With r2SCAN+rVV10, we obtain for tetragonal potassium silver niobium sulfide (K2AgNbS4) (space group No. 82) a cell volume V (16 atoms) of 435.4 Å³.
With PET-OMat-S (machine-learned potential), we obtain for trigonal Cd3SSeTe (space group No. 156) a cell volume V of 367.3 Å³ and a number of atoms in the cell of 12.
With MACE-MPA-0 (machine-learned potential), we obtain for BeCu2PbSe4 (space group Ama2) a cell volume V (32 atoms) of 737.0 Å³.
Calculations on cubic V-Ni compound VNi7 (space group No. 225) with r2SCAN (remark: doubtful) yield a cell volume V (32 atoms) of 343.0 Å³ and a volume per atom of 10.72 Å³.
Calculations on 1T-LiTiS2 (space group P-3m1) with PBEsol yield a cell volume V of 61.01 Å³ and a number of atoms in the cell of 4.
With HSE06, we obtain for orthorhombic potassium radium niobium oxide (KRa2Nb3O10) (space group No. 36) a cell volume V of 984.3 Å³, a number of formula units Z of 4 and a volume per atom of 15.38 Å³.
With HSE03+SOC, we obtain for rhombohedral Hf-Mn-Cu-Zn compound HfMn3CuZn (space group No. 160) a cell volume V (hexagonal axes) of 235.0 Å³ and a number of formula units Z of 3.
Calculations on monoclinic ordered Hf0.75Zr0.125Ti0.125N (space group No. 8) with SevenNet-l3i5 (machine-learned potential) yield a cell volume V of 370.4 Å³, a number of atoms in the cell of 32 and a volume per atom of 11.58 Å³.
Calculations on cubic zinc nickel oxide (ZnNi6O8) (space group No. 225) with r2SCAN yield a cell volume V (Z = 4) of 684.0 Å³.
Calculations on tetragonal CsFe(O2)2 (space group No. 88) with r2SCAN+U yield a cell volume V (Z = 4) of 393.6 Å³.
With rev-vdW-DF2, we obtain for trigonal ZrPtS2Se2 (space group No. 164) a cell volume V (Z = 1) of 130.7 Å³.
Calculations on cubic potassium protactinium osmium oxide (K2PaOsO6) (space group No. 225) with r2SCAN yield a cell volume V (40 atoms) of 563.2 Å³.
Calculations on La3O4At (space group P4/mmm) with SG4 yield a cell volume V (8 atoms) of 164.7 Å³.
With r2SCAN, we obtain for orthorhombic lead palladium oxide (PbPdO2) (space group No. 74) a cell volume V (Z = 4) of 243.5 Å³.
With PBE, we obtain for rhombohedral lithium rhenium oxide (LiReO4) (space group No. 160) a cell volume V (hexagonal axes) of 1319 Å³ and a number of formula units Z of 9.
With PBE, we obtain for tetragonal lead hafnium titanium oxide (Pb3HfTi2O9) (space group No. 99) a cell volume V of 214.5 Å³ and a number of atoms in the cell of 15.